Simulation summary

[DFT-PBEsol] LaMn₂Ge₂ (I4/mmm, tetragonal): conventional cell volume = 174.5 Å³, number of atoms in the cell = 10
[DFT-r2SCAN] CaLaZnCu (P3m1): unit cell volume (4 atoms) = 104.9 Å³
[DFT-PBE] ZrTiO4 (P4/mmm): unit cell volume (6 atoms) = 62.34 Å³
[DFT-r2SCAN] Fe8Co7B2 (P4/mbm): unit-cell volume (34 atoms) = 366.5 Å³, volume per atom = 10.78 Å³
[DFT-r2SCAN] MnPt (Pmma, orthorhombic) (remark: not the ground state; doubtful): unit cell volume (Z = 2) = 60.31 Å³
[PET-OMAD-S (machine-learned potential)] SrAuO₂ (C2/m, monoclinic): volume of the conventional unit cell = 247.1 Å³, number of atoms in the cell = 16, volume per atom = 15.44 Å³
[DFT-PBEsol] Ta₃NbW₂Cu₂ (Pmm2, orthorhombic): unit cell volume = 125.2 Å³, number of formula units Z = 1
[PET-OMat-S (machine-learned potential)] PtNiGeSi (Pm, monoclinic): unit cell volume = 116.3 Å³, number of formula units Z = 2
[GFN1-xTB (tight binding)] InGa₂N₃ (P6₃mc, hexagonal): unit cell volume = 171.4 Å³, number of atoms in the cell = 12
[DFT (LDA)] Al₂HfZn₃ (P4/mmm, tetragonal): unit cell volume = 90.14 Å³, number of formula units Z = 1
[DFT-HSE06] HfCr₃C₂N₂ (C2/m, monoclinic): unit cell volume (Z = 2) = 145.5 Å³, volume per atom = 9.096 Å³
[DFT-r2SCAN] PbTi2SnO6 (Amm2): cell volume (20 atoms) = 267.6 Å³
[DFT-r2SCAN] AlTaO₄ (C2/m, monoclinic): unit cell volume = 282.0 Å³, number of atoms in the cell = 24
[DFT-PBEsol] CuAl₃P₂Te₂ (P-4m2, tetragonal): unit-cell volume (Z = 1) = 187.5 Å³, volume per atom = 23.44 Å³
[r2SCAN+D3(BJ)] Ta₅S₈ (C2/m, monoclinic): unit cell volume = 464.3 Å³, number of formula units Z = 2, volume per atom = 17.86 Å³
[DFT-PBEsol] MgGa₂O₄ (R3m, rhombohedral): cell volume V (hexagonal axes) = 433.7 Å³, number of atoms in the cell = 42, volume per atom = 10.33 Å³
[DFT (LDA)] LaAlO₃ (P3m1, trigonal): unit cell volume (5 atoms) = 63.24 Å³
[DFT-PBEsol] PaRuSn (Pnma): volume of the unit cell (Z = 4) = 248.3 Å³
[r2SCAN+D3(BJ)] Y₂Bi₂SbCl (P3m1, trigonal): cell volume = 382.5 Å³, number of atoms in the cell = 12
[DFT-PBEsol] Mg₃Rh (P-1, triclinic): volume of the unit cell = 213.7 Å³, number of formula units Z = 3
[TM] Ta₃WC₄ (Pm-3m, cubic): unit-cell volume = 86.71 Å³, number of atoms in the cell = 8
[rVV10] Nb2MoSe6 (C2/m): conventional cell volume (Z = 2) = 407.6 Å³, volume per atom = 22.64 Å³
[r2SCAN+rVV10] InNi₂Al (P4/mmm, tetragonal): volume of the unit cell = 53.18 Å³, number of formula units Z = 1
[MACE-MPA-0 (machine-learned potential)] PtPdRu₂Ni₂Si₃ (Amm2, orthorhombic): volume of the unit cell (Z = 2) = 232.3 Å³